Simulation summary

Al₇CuLa₂ (space group P4mm, #99) by PBEsol → intrinsic resistivity at 300 K 32 uOhm cm
monoclinic WP₂ by r²SCAN → intrinsic resistivity at 300 K 49 uOhm cm
Er4Sb3 (space group I-43d) by r²SCAN → intrinsic resistivity at 300 K 120 uOhm cm
SnMoNb₂ (space group P4₂/mmc, #131) by r²SCAN → intrinsic resistivity at 300 K 100 uOhm cm
ZnNi₅Se (space group P4/mmm, #123) by r²SCAN (remark: doubtful) → intrinsic resistivity at 300 K 35 uOhm cm
CaNi2As2 (space group P-3m1) by PBEsol → intrinsic resistivity at 300 K 18 uOhm cm
Ga₅Pd₂Sr (space group Immm, #71) by r²SCAN → intrinsic resistivity at 300 K 24 uOhm cm
Sc3Sb2Se (space group P-3m1), on the lattice of Y3Sb2Se by PBEsol → intrinsic resistivity at 300 K 56 uOhm cm